1. Cu2GeSeTe2 (space group No. 36): PET-OMat-S (machine-learned potential) Hill shear modulus 18.06 GPa, Young's modulus (Voigt–Reuss–Hill average) 48.53 GPa, Poisson's ratio (Hill) 0.344, speed of sound (longitudinal, polycrystalline) 3.636 km s⁻¹, vt (polycrystal) 1.775 km s⁻¹, Debye temperature (elastic) 201.0 K
2. Ba2Cu2O3 (space group No. 12): r²SCAN + spin-orbit coupling spin-orbit-induced spin splitting in the valence band 0.00 meV, valence-band spin-splitting coefficient α 0.00 eV Å, CB spin splitting 0.00 meV, linear spin-splitting coefficient of the conduction band 0.00 eV Å
3. Ca9F14O2 (space group No. 147): DFT (r2SCAN) largest phonon frequency in the Brillouin zone 569 cm-1, highest LO phonon frequency at Γ 569 cm-1, average phonon wavenumber 261 cm-1, θD (from mean phonon frequency) 500 K, largest gap in the phonon spectrum 48 cm-1, energy of zero-point lattice vibrations 48.5 meV per atom
4. film of Tm on Cd2SeTe(001): r²SCAN with HSE06 band edges (remark: this method failed a lab check: a barrier's change between two contacts on one III–V crystal; this method failed a lab check: a barrier's change between two nitrides or other such compounds on Si or Ge; 4f levels left out) Schottky barrier Φn -0.329 eV, Schottky barrier Φp 1.43 eV